crystal & case & theory & bulk resistivity at room temperature [μΩ·cm] & experimental value \\
\hline
bcc Ba & -2.4% [111] uniaxial strain & r2SCAN & 24.7 & unstrained Ba (Im-3m): resistivity = 36 μΩ cm (293 K, electrical conductivity) \\